First-principles data

Within r2SCAN meta-GGA, Fe7Sn8 [P2/m] is found to have an energy above hull of 129 meV/atom, a cohesive energy of 3.79 eV/atom, a states at Fermi level of 0.42 per eV per atom, an unenhanced Sommerfeld coefficient of 15.0 mJ/(mol K²), a density of 8.05 g/cm³ and a formation energy with spin-orbit coupling of 0.131 eV/atom.
Within r2SCAN meta-GGA, Y11Ir5O28 [P1] is found to have an energy above hull of 7 meV/atom, a cohesive energy of 6.43 eV/atom, a states at Fermi level of 0.12 per eV per atom, an unenhanced Sommerfeld coefficient of 12.8 mJ/(mol K²), a density of 7.09 g/cm³ and a formation energy with spin-orbit coupling of -2.793 eV/atom.